compound	space group	functional	remark	hole mass (harmonic mean over directions) [m_e]
BaBiCuSe3	Cmcm	DFT-r2SCAN	doubtful	1.415
ZrP2O6F2	P-3m1	r2SCAN-L	doubtful	2.370